Calculated properties

1. Na2HfS3 (#12): r2SCAN meta-GGA unit cell volume (Z = 4) 497.5 Å³
2. MgY2Ag (#123): DFT-LDA unit cell volume (Z = 1) 93.91 Å³
3. PtAg3 (Pm-3m): rSCAN unit cell volume 66.45 Å³, number of atoms in the cell 4
4. Cs2UI2Br4 (#139): DFT (PBEsol) volume of the conventional unit cell 720.3 Å³, number of atoms in the cell 18
5. Ni2InSb (#71): MACE-MPA-0 (machine-learned potential) unit cell volume 131.8 Å³, number of formula units Z 2
6. Cs3LiNi2O4 (#139): r2SCAN meta-GGA cell volume 530.8 Å³, number of formula units Z 2
7. Sr2Sn4TeS5 (#5): DFT-LDA cell volume 620.3 Å³, number of atoms in the cell 24
8. AlInGa6As8 (#6): DFT-LDA cell volume 368.5 Å³, number of formula units Z 1
9. ordered Si0.5Sn0.5 (#221): SevenNet-l3i5 (machine-learned potential) unit cell volume 42.71 Å³, number of atoms in the cell 2
10. Na3Tm2ScSe6 (C2/m): r2SCAN meta-GGA cell volume 580.6 Å³, number of formula units Z 2
11. MgInP (#156): PET-OMat-S (machine-learned potential) cell volume (Z = 1) 69.80 Å³
12. TbSc4S5 (#87): r2SCAN meta-GGA unit cell volume (20 atoms) 369.0 Å³